Simulation summary

We ran PBEsol on Li2CaMgBr6 (space group R3) and found that its unit cell volume (hexagonal axes) is 758.8 Å³ and its number of atoms in the cell is 30. We ran PBE on rutile-type zirconia and found that its unit cell volume is 77.82 Å³ and its number of atoms in the cell is 6.